Computed values

| Compound | Space group | Method | Remark | Longitudinal-optical (LO) phonon frequency at the Brillouin zone center [cm-1] |
|---|---|---|---|---|
| ilmenite NiTiO3 | R-3 | r²SCAN+D3 | the highest of several in any direction; with HSE06's ε∞ | 805 |